We ran r2SCAN on Ti$_{2}$Si (#129) and found that its electron-phonon resistivity at 300 K is 45.5 μΩ·cm.
When AuAg$_{4}$La$_{5}$ (#123) is calculated with r2SCAN, the minimum La–Au interatomic distance is 3.25 Å and the minimum La–Ag interatomic distance is 3.28 Å.
We ran r²SCAN + spin-orbit coupling on RhCoHf$_{2}$ (#123) and found that its orbital moment of Hf for c-axis magnetisation is -0.003 Bohr magnetons, its orbital moment of Co for c-axis magnetisation is 0.069 Bohr magnetons, its orbital moment of Rh for c-axis magnetisation is 0.023 Bohr magnetons, its m$_{orb}$(Hf) for M ∥ a is -0.001 Bohr magnetons and its m$_{orb}$(Co) for M ∥ a is 0.072 Bohr magnetons.
We ran r²SCAN+rVV10 on TaCu$_{2}$AgSe$_{4}$ (#111) and found that its mean force-constant self-term for Ag is 67 N/m, its mean force-constant self-term for Cu is 87 N/m, its mean force-constant self-term for Ta is 349 N/m and its mean force-constant self-term for Se is 151 N/m.